When Mn2Cd2SSe3 [P1] (+2.4% [001] uniaxial strain, lateral dimensions fixed) is calculated with TPSS, the mean electron effective mass is 0.19 m_e.

We ran r2SCAN+rVV10 on AgBa2LiP2 [P-6m2] and found that its mean electron effective mass is 0.50 m_e.

We ran PBEsol on Pt4Ti4GeSi3 [I-42m] (remark: doubtful) and found that its mean electron effective mass is 0.53 m_e.

We ran r2SCAN+rVV10 on cadmium phosphorus triselenide [C2/m] and found that its mean electron effective mass is 0.22 m_e.

When NpLi2Rb2Te4 [C2/m] is calculated with r2SCAN+rVV10, the mean electron effective mass is 5.40 m_e.

We ran r2SCAN on KLaBaS3 [Cmcm] (remark: doubtful: the cell's symmetry or starting geometry may have kept it from a lower structure) and found that its mean electron effective mass is 0.80 m_e.

We ran r2SCAN+rVV10 on NaTl3Np2Te6 [C2/m] and found that its mean electron effective mass is 7.40 m_e.

We ran r2SCAN on GaInCu2S4 [I-42m] and found that its mean electron effective mass is 0.15 m_e.

When Cs2I4O11 [P63] is calculated with r2SCAN, the mean electron effective mass is 2.70 m_e.

We ran r2SCAN on PdNa2H4 [I4/mmm] and found that its mean electron effective mass is 0.45 m_e.

We ran r2SCAN+rVV10 on Cs5InP4Se12 [P42/m] and found that its mean electron effective mass is 0.86 m_e.

When Al3AsTe3 [Cm] is calculated with r2SCAN+rVV10, the mean electron effective mass is 0.35 m_e.

When BeEuH4 [Pnma] is calculated with r2SCAN, the mean electron effective mass is 1.10 m_e.

We ran r2SCAN on NaSb3O4Cl2 [Amm2] and found that its mean electron effective mass is 0.62 m_e.

When AuLaO3 [Ama2] is calculated with LDA, the mean electron effective mass is 2.79 m_e.

When ZnAcPO [P4/nmm] is calculated with r2SCAN, the mean electron effective mass is 0.25 m_e.

When BaTiO3 [Amm2] (+4.5% shear strain between [010] and [100]) is calculated with vdW-DF-C09, the mean electron effective mass is 0.67 m_e. In experiments on unstrained BaTiO3 (P4mm), the electron mass is 6.5 m_e.

We ran r2SCAN+U on Na2Ba6Mn2Ta2O17 [P-3m1] and found that its mean electron effective mass is 5.30 m_e.

We ran mBJ on Rh4Bi3PS4 [R3] and found that its mean electron effective mass is 0.51 m_e.

We ran r2SCAN+rVV10 on SrRb2Br4 [Pbam] and found that its mean electron effective mass is 0.41 m_e.

When MgTaF6 [P-1] is calculated with r2SCAN, the mean electron effective mass is 33.00 m_e.

We ran r2SCAN on Ga7P6Sb [Cm] and found that its mean electron effective mass is 0.29 m_e.

When Ca2ZnO3 [C2/m] is calculated with BEEF-vdW, the mean electron effective mass is 0.35 m_e.

We ran MVS on HgZn5S5Se [P3m1] and found that its mean electron effective mass is 0.24 m_e.